Calculated properties

NbPt in Amm2, No. 38, +1% [001] uniaxial strain by r²SCAN -> longest distance from Nb to its first shell of neighbours 3.098 Å